Calculated properties

1. AuTaS2 (space group P63/mmc): DFT-r2SCAN enthalpy of formation -0.90 eV/atom
2. monoclinic Ag3(AsF6)Cl2 (space group #12): DFT-r2SCAN enthalpy of formation -1.60 eV/atom
3. Pt5Al2Si (space group Pbam): DFT-r2SCAN enthalpy of formation -0.82 eV/atom
4. monoclinic Sr3Th2NpN6 (space group #12): DFT-r2SCAN enthalpy of formation -1.48 eV/atom
5. orthorhombic Cs3LiPd2H4 (space group #38): DFT-PBEsol enthalpy of formation -0.18 eV/atom
6. C22F14 (space group C2/m): PET-MAD-S 1.6+D3(BJ) (machine-learned potential) enthalpy of formation -0.62 eV/atom
7. MgHgS2 (space group P-4m2): DFT-HSE06 enthalpy of formation -0.91 eV/atom
8. monoclinic Rb2HfCl4Br2 (space group #12): DFT-HSE06 enthalpy of formation -2.04 eV/atom
9. trigonal TiMo3Se2Te6 (space group #156): rev-vdW-DF2 enthalpy of formation -0.42 eV/atom
10. monoclinic Sr2GaSiP (space group #11): r²SCAN+rVV10 enthalpy of formation -0.78 eV/atom
11. Sm3InS6 (space group Pnnm): DFT-r2SCAN enthalpy of formation -2.01 eV/atom
12. Sc8MgC5 (space group C2/m): DFT-r2SCAN enthalpy of formation -0.55 eV/atom
13. tetragonal Ti2IrPtNi2Al2 (space group #115): PET-OMat-S (machine-learned potential) enthalpy of formation -0.80 eV/atom
14. orthorhombic Ca2MgZnGa4Al2 (space group #21): PET-MAD-S 1.6 (machine-learned potential) enthalpy of formation -0.42 eV/atom
15. rhombohedral BaAg2Ga (space group #166): DFT-r2SCAN enthalpy of formation -0.27 eV/atom
16. tetragonal BaPt2GaSi (space group #129): DFT-r2SCAN enthalpy of formation -0.88 eV/atom
17. rhombohedral SrAu4P2 (space group #166): DFT-r2SCAN enthalpy of formation -0.31 eV/atom
18. monoclinic Sc4P2SeS (space group #15): r²SCAN+rVV10 (remark: doubtful: it includes the strain energy of another functional's geometry) enthalpy of formation -1.96 eV/atom
19. monoclinic SnV2(PO4)3 (space group #5): r²SCAN+U enthalpy of formation -2.41 eV/atom
20. orthorhombic Cd6S5Se (space group #25): DFT-HSE06 enthalpy of formation -0.74 eV/atom
21. cubic Li11MgSi4 (space group #215): DFT-r2SCAN enthalpy of formation -0.24 eV/atom
22. Rb3LiCo2Br8 (space group P-3m1): r²SCAN+U+rVV10 enthalpy of formation -1.38 eV/atom
23. tetragonal CaSc2Au2 (space group #127): DFT-r2SCAN enthalpy of formation -0.66 eV/atom
24. Cu4Co2O5 (space group Pc): r²SCAN+U enthalpy of formation -0.74 eV/atom